Calculated properties

formula; system; functional; bilayer binding energy [J/m^2]
CaMgSbI; sheet, two layers, parallel, I over Sb; r2SCAN+D3(BJ); 0.180